Calculations on LiMn₂NaO₅ (P1̄) with r2SCAN+U (remark: the magnetic order is undecided) yield a net magnetic moment of 6.00 μB per formula unit.
Calculations on InNO₄Sr (Pmmn) with r²SCAN yield a net magnetic moment of 0.00 μB per formula unit.
Calculations on LiN₄TiVZn (Pc) with r²SCAN yield a net magnetic moment of 0.00 μB per formula unit.
With r2SCAN+U, we obtain for Ca₃Mo₂O₁₂Si₃ (Ia3̄d) a net magnetic moment of 0.00 μB per formula unit.
With r²SCAN, we obtain for Co₂MnSn₃ (Cmmm) a net magnetic moment of 0.00 μB per formula unit.
Calculations on K₅NaP₂ (Pmmn) with r2SCAN+rVV10 yield a net magnetic moment of 0.00 μB per formula unit.
With r²SCAN, we obtain for Mn₂O₈V₃ (R3̄m) (remark: the magnetic order is undecided) a net magnetic moment of 0.00 μB per formula unit.
With r2SCAN+U, we obtain for CoVO4 (C2/m) a net magnetic moment of 0.00 μB per formula unit.
Calculations on Mn₃S₁₂Sb₄Sm₂ (C2/m) with revTPSS (remark: in its own antiferromagnetic order; 4f moments left out) yield a net magnetic moment of 0.00 μB per formula unit.
With r²SCAN, we obtain for MAX-phase CGaMn₂ a net magnetic moment of 0.00 μB per formula unit.
Calculations on BaSmIr (Pbcm) with PBEsol (remark: 4f moments left out) yield a net magnetic moment of 0.00 μB per formula unit.
Calculations on SrNiF6 (R-3m) with PBE yield a net magnetic moment of 0.00 μB per formula unit.